Simulation summary

Ca₃ZnGa intermetallic in Cmcm, orthorhombic / r2SCAN / free-carrier plasma frequency: 3.66 eV / Fermi velocity v_F (rms): 4.70 ×10⁵ m/s / ρ_0 × λ: 18.6 ×10⁻¹⁶ Ω m² / smallest intraband plasma frequency: 3.47 eV / highest plasma frequency ω_p in any direction: 3.95 eV / ρ_0λ along the best axis: 17.0 ×10⁻¹⁶ Ω m²
Cs2ZnF4 in I4/mmm / r2SCAN / computed direct band gap: 6.47 eV